{"formula": "AlHTe", "sg": "P2₁/c", "xc": "r²SCAN+rVV10", "energy above competing phases [meV/atom]": 7, "cohesive energy [eV/atom]": 3.18}
{"formula": "Ba₃PtO₄", "sg": "I4/mmm", "xc": "r²SCAN+rVV10", "remark": "with spin-orbit coupling", "energy above competing phases [meV/atom]": 41}
{"formula": "LaY₃Hf₂Ta₂N₁₀", "sg": "Pm", "xc": "r2SCAN meta-GGA", "energy above competing phases [meV/atom]": 25}